According to r²SCAN, Nb3PtN (Cmcm) has an optical reflectivity R at 450 nm of 55 %, an optical reflectivity R at 550 nm of 60 %, an optical reflectivity R at 633 nm of 60 % and an optical reflectivity R at 650 nm of 60 %.

According to GGA-PBEsol, Li<sub>6</sub>PO<sub>5</sub>I (F-43m) has a V/N of 11 Å3/atom.

At the r²SCAN level, V<sub>3</sub>MoS<sub>6</sub>Se<sub>2</sub> (C2/m) shows a ΔH<sub>f</sub> of -0.8 eV atom⁻¹.

According to HSE, magnesium replacing hafnium complexed with zirconium replacing hafnium in polar orthorhombic HfO<sub>2</sub> (Pca2<sub>1</sub>) has an E<sub>b</sub> (positive if bound) for Fermi energy at mid-gap of 0.04 eV and an E<sub>b</sub> (positive if bound) for Fermi energy at the conduction band edge of -0.37 eV.

At the GGA-PBEsol level, Pb<sub>4</sub>Se<sub>2</sub>STe (Cm) (-1% uniaxial deformation along [001]) shows a computed band gap of 0.3 eV.

At the r2SCAN+rVV10 level, SnRbGeCl<sub>5</sub> (C2/c) shows an electric field gradient V<sub>zz</sub> at Ge of -6.01 ×10²¹ V/m², a quadrupole asymmetry parameter for germanium of 0.29, a modulus of the germanium nuclear quadrupole coupling e²Qq/h of 28.5 MHz and a highest ν<sub>NQR</sub>(Ge) of 4.72 MHz.

According to HSE, vanadium replacing bismuth in bismuthinite (Bi<sub>2</sub>S<sub>3</sub>) (4c position, (x, y, z) = (0.01, 0.25, 0.17)) has a (0/-1) CTL above the VBM of 1.23 eV and a (0/-1) CTL below the CBM of 0.76 eV.

According to r²SCAN, CuPt<sub>2</sub>La<sub>2</sub> (C2/m) has a real part of the dielectric constant at a wavelength of 633 nm of -0.10 and an imaginary part of the dielectric constant at a wavelength of 633 nm of 14.

According to r²SCAN, Nb<sub>3</sub>LaO<sub>8</sub> (Pmma) has a largest atomic magnetic moment of 0.32 μB, a saturation magnetic polarisation J<sub>s</sub> of 0.00 T, an absolute value of the spin polarization at E<sub>F</sub> of 0.00 % and a FM stabilisation energy against the most favourable competing order of -26 meV per magnetic atom.

At the HSE06 with r2SCAN's spin-orbit shift level, the HfS<sub>2</sub>/ZrNI vdW heterojunction shows a computed band gap of the bottom layer of 1.17 eV and a computed band gap of the top layer of 2.01 eV.

At the HSE06 with spin–orbit coupling level, electron transport in Ti<sub>4</sub>BaO<sub>9</sub> (Pmmn) shows a maximum PF/τ at 300 K of 6.7 ×10¹⁰ W/(m K² s), a maximum PF/τ at 600 K of 14 ×10¹⁰ W/(m K² s) and a maximum PF/τ at 900 K of 19 ×10¹⁰ W/(m K² s).

At the r²SCAN level, ZnMn<sub>5</sub>V<sub>4</sub> (P4/mmm) shows a number of electrons in occupied 3d states per V atom of 3.9, a centre of gravity of the occupied V 3d states with respect to the Fermi energy of -1.79 eV, a number of electrons in occupied 3d states per Mn atom of 5.8, a centre of gravity of the occupied Mn 3d states with respect to the Fermi energy of -2.58 eV, a number of electrons in occupied 3d states per Zn atom of 9.9 and a centre of gravity of the occupied Zn 3d states with respect to the Fermi energy of -7.58 eV.

At the HSE level, Y4Te3Se5 (Fmm2) (remark: doubtful: the cell and its end members may not have kept one structure) shows a formation energy referenced to the P4/nmm phases of YTe<sub>2</sub> and YSe<sub>2</sub> of 31.21 meV/atom.

At the r²SCAN level, Ti<sub>5</sub>B<sub>6</sub> (Cmmm) shows a calculated density of 4.59 g/cm³, an E<sub>hull</sub> (compound itself excluded from the hull) of 3 meV/atom, an atomization energy per atom of 6.46 eV atom⁻¹ and a density of states at the Fermi energy of 0.36 per eV per atom.

At the r2SCAN+U+rVV10 level, FeF<sub>4</sub> (P2<sub>1</sub>/c) (300 K) shows a Λ<sub>median</sub> of heat-carrying phonons of 6.2 nm, a median v<sub>g</sub> (heat carriers) of 2.4 km s⁻¹ and a median phonon scattering time for heat-carrying modes of 2.6 ps.

At the r²SCAN level, Al<sub>2</sub>CuZr (P4/mmm) shows a ΔH<sub>f</sub> of -0.4 eV atom⁻¹.

According to r2SCAN+DMFT at 1000 K with a U on the anions, RuCs<sub>2</sub>O<sub>4</sub> (Pnma) (double counting: following, bands: r2scan, kelvin: 1000, wavelength: 633) (remark: as a metal, which may be false) has a PM-phase bandgap E<sub>g</sub> in the DMFT calculation of optical spectra of 0.0 eV, a 633 nm optical reflectivity within DMFT of 10 %, a DMFT-calculated linear absorption coefficient for 633 nm light of 0.3 per μm, a DMFT optical conductivity integrated up to 0.5 eV, normalized to the band-structure value of 10 %, a solar absorptance α<sub>s</sub> of the smooth metallic surface (DMFT) of 90 % and a T<sub>vis</sub> of a 10 nm metal film from DMFT of 96 %.

According to r²SCAN, W<sub>2</sub>CuDyO<sub>8</sub>(100) surface (P-1) (outermost layer a half-occupied layer of CuO<sub>2</sub>, subsurface O) (remark: 4f levels left out) has a mean of the two principal surface stresses (tension positive) of 1.8 N/m.

According to r2SCAN+rVV10, C<sub>14</sub>H<sub>20</sub>CoSi<sub>2</sub> (P2<sub>1</sub>) has a saturation magnetic polarisation J<sub>s</sub> of 0.034 T.

According to r2SCAN+rVV10, KAg3Br6 (Cmmm) has an Ag 4d projected DOS at the Fermi level (states/eV per Ag atom) of 0.31 and a Br 4p projected DOS at the Fermi level (states/eV per Br atom) of 0.35.

According to r²SCAN, V2RhPtH (P4/mmm) has a DOS(E<sub>F</sub>) of 0.49 per eV per atom.

At the r²SCAN level, Ta<sub>2</sub>La<sub>2</sub>O<sub>5</sub>Se<sub>2</sub>(101) surface (I4/mmm) (t<sub>film</sub> = 8.0 Å) shows a surface electron affinity of 4.9 eV.

At the r2SCAN+rVV10 level, B2 SrTe shows a minimum strontium–tellurium bond distance d<sub>min</sub> of 3.51 Å.

According to r2SCAN+U, Sn<sub>2</sub>Fe<sub>6</sub>Ca<sub>3</sub>O<sub>16</sub> (Pm) has an elastic constant C<sub>11</sub> of 252 GPa, an elastic constant C<sub>12</sub> of 82.0 GPa, an elastic constant C<sub>13</sub> of 97.0 GPa, an elastic constant C<sub>22</sub> of 327 GPa, an elastic constant C<sub>23</sub> of 104 GPa and an elastic constant C<sub>33</sub> of 259 GPa.

According to HSE, magnesium replacing hafnium complexed with an oxygen vacancy in ordered Hf<sub>0.5</sub>Zr<sub>0.5</sub>O<sub>2</sub> (Pc) (ordered alloy) (remark: shallow levels aren't counted) has a minimum stable defect charge q of -4 e.

At the r2SCAN with spin–orbit coupling level, Y4CoAg3 (P4/mmm) shows a Co orbital magnetic moment (spin quantization axis along c) of 0.059 μB and an orbital magnetic moment of cobalt with spins along the a axis of 0.062 μB.

At the HSE level, Ni<sub>2</sub>Y<sub>7</sub>TeSe (Imm2) (-0.5% uniaxial deformation along [001]) shows a ΔE vs. the undeformed cell of 0.122 meV/atom and an axial stress under uniaxial loading (tensile positive) of -0.347 GPa.

At the PBE0 level, S on O's site next to Zr on Ga's site in beta-Ga2O3 (C2/m) (remark: S_O–Zr_Ga(+5) may not be converged; the host may rearrange around S_O–Zr_Ga(+5)) shows a (+5/+3) CTL above the VBM of 1.36 eV.

At the r²SCAN level, MnCrV (P4mm) shows an average interband dielectric loss factor ε″ over the 800–2500 nm band of 28.

According to r2SCAN+rVV10, ZnSr<sub>2</sub>P<sub>2</sub> (Ibam) (300 K) has a phonon frequency below which 50% of the heat is carried for a grain size of 100 nm of 56 cm^-1 and a phonon frequency below which 90% of the heat is carried for a grain size of 100 nm of 148 cm^-1.

According to r²SCAN, SnAuSb (P3m1) has a density of electronic states g(E) within roughly 0.2 eV on either side of the Fermi level of 0.428 states/eV per atom and an average Fermi velocity of 11.48 10⁵ m/s.

At the r2SCAN+U level, PtNiMgO<sub>4</sub> (Imma) shows a magnetization M of 0.0 μB/atom.